## Al in place of Ge at the interface of TiGe2(010) on Ge(001), 1.24×10¹⁴ per cm²
r2SCAN meta-GGA results
remark: the Fermi level reaches a band edge; an idealized interface; this method failed its lab check
electron barrier: 0.40 eV
hole barrier: -0.05 eV

## MgPd6As4 [P-6m2]
r2SCAN meta-GGA results
nearest neighbours (Pd–As): 2.43 Å
nearest neighbours (Mg–As): 3.00 Å

## intermetallic La<sub>3</sub>ScIn<sub>4</sub> [P4/mmm, No. 123]
r2SCAN meta-GGA results
shear modulus: 25.2 GPa
Young's modulus: 65.6 GPa
Poisson ratio: 0.30
density: 6.68 g/cm³
hydrostatic bulk modulus: 54.7 GPa
universal anisotropy index: 2.5

## Cs<sub>2</sub>U<sub>2</sub>O<sub>16</sub>Se<sub>3</sub> [P-42<sub>1</sub>m, No. 113]
r²SCAN shifted to the HSE06 gap results
onset of direct absorption at 1 per μm: 4.58 eV
computed onset above band gap: 0.06 eV
onset of direct absorption at 10 per μm: 4.79 eV
direct absorption at 589 nm: 0.00 per μm
efficiency of an ideal solar cell 0.5 μm thick by direct absorption: 0.0 %

## K2DyTmS4 [P2/m]
r²SCAN+rVV10 results
volume: 25.0 Å³/atom

## a-B-N-H (44 at.% N and 8 at.% H, balance B, ρ = 2.924 g/cm³)
r²SCAN+rVV10 results
remark: a learned potential made the glass
electronic dielectric constant: 5.13
static dielectric constant: 8.74

## manganese tantalum oxide (Mn<sub>11</sub>Ta<sub>4</sub>O<sub>21</sub>) [P-3c1, No. 165]
r²SCAN+U results
energy above hull: 12 meV/atom
density: 6.50 g/cm³
formation energy with spin-orbit coupling: -2.497 eV/atom

## calcium iron ruthenium silicide (CaFeRuSi<sub>2</sub>) [I-4m2, No. 119], recoil-free γ-ray resonance absorption by ruthenium-99
r2SCAN meta-GGA results
isomer shift against Ru metal (Ru): -0.25 mm/s
quadrupole coupling (Ru): 0.04 mm/s
field gradient Vzz (Ru): 0.52 ×10²¹ V/m²
field gradient's asymmetry (Ru): 0.00

## Mo(110) in contact with Pb-terminated PbTiO<sub>3</sub>(100) (tetragonal perovskite structure)
r²SCAN+rVV10 with HSE06 band edges results
electron barrier: 0.67 eV

## Sr3GaN3 [P63/m], (10-10) surface, ending in Sr over N and Sr, from the bulk band edges
r2SCAN meta-GGA results
surface ionization energy: 3.05 eV

## sodium sulfide (NaS<sub>2</sub>) [I-42d, No. 122]
HSE06 hybrid DFT results
computed band gap: 3.09 eV

## Li2NbPN4 [Pc]
r2SCAN meta-GGA results
computed band gap: 2.70 eV

## Ag<sub>5</sub>PO<sub>4</sub>Te [P4/nmm, No. 129]
r²SCAN shifted to the HSE06 gap results
computed onset above band gap: 0.40 eV
onset of direct absorption at 10 per μm: 2.81 eV
direct absorption at 589 nm: 2.5 per μm
efficiency of an ideal solar cell 0.5 μm thick by direct absorption: 18.7 %

## PtHg2Zn3 [P4/mmm]
HISS results
computed band gap: 0.00 eV

## titanium sulfide (Ti<sub>5</sub>S<sub>8</sub>) [C2/m, No. 12], (20-1) slab, a half layer of Ti termination above 4 S
r2SCAN meta-GGA results
tensile surface stress averaged over directions: -0.5 N/m

## pyrite-type PtAs<sub>2</sub>
SCAN results
elastic constant C33: 350 GPa
elastic constant C44: 85.0 GPa
elastic constant C66: 85.0 GPa

## FePd4 [I4/m]
r2SCAN meta-GGA results
remark: metallic, and in good metals electrons carry most of the heat
bulk over shear modulus: 3.40
longitudinal sound speed: 4.83 km/s
transverse sound speed: 2.22 km/s
mean sound speed: 2.50 km/s
Debye temperature: 305 K
minimum lattice thermal conductivity: 0.87 W/(m K)

## In2UBr4Cl2 [C2/m]
r²SCAN+U results
site moments (U): 1.89 μB
site moments (Cl): -0.03 μB

## SrS3 [P-421m], Cl on S's site, site 4e at 0.18 0.68 0.47, in the growth that favours it most
r²SCAN with HSE06 band edges results
formation energy with Fermi level at valence band top (charge +1): 0.57 eV
formation energy with Fermi level at valence band top (charge 0): 1.17 eV
formation energy with Fermi level at valence band top (charge -1): 2.48 eV

## Ba4Nb4O11 [P4/mmm]
r2SCAN meta-GGA results
shear modulus: 88.7 GPa
Young's modulus: 225 GPa
Poisson ratio: 0.27
density: 6.61 g/cm³
hydrostatic bulk modulus: 158 GPa
universal anisotropy index: 0.24

## lanthanum vanadium germanide (LaVGe<sub>3</sub>) [P6<sub>3</sub>/mmc, No. 194], double counting: fixed, bands: pbesol, kelvin: 600
PBEsol+DMFT at 600 K with a fixed double counting results
magnetic ions' share of the states at the poorer edge of the gap by DMFT, taken as 0 if there is no gap or a wide band sets it: 0.00 %

## a-La<sub>0.56</sub>Hf<sub>0.44</sub>O<sub>1.72</sub>
r²SCAN+rVV10 results
remark: a learned potential made the glass
density: 7.498 g/cm³
Young's modulus: 101.034 GPa
mean coordination of the cations: 6.528
mean bond length: 2.333 Å
formation energy: -3.761 eV/atom

## TiFe<sub>3</sub>Bi<sub>3</sub>SrO<sub>12</sub> [R3, No. 146]
r²SCAN+U results
volume: 12.4 Å³/atom

## Ba₂MgUO₆ [No. 225], hole-type charge carriers
HSE06 + SOC results
remark: The holes are so heavy that they may hop rather than move in bands, which the calculation assumes
Seebeck coefficient at 300 K (doping 1e+18 per cm³): 822 μV/K
Seebeck coefficient at 300 K (doping 1e+19 per cm³): 624 μV/K
Seebeck coefficient at 300 K (doping 1e+20 per cm³): 425 μV/K
Seebeck coefficient at 300 K (doping 1e+21 per cm³): 222 μV/K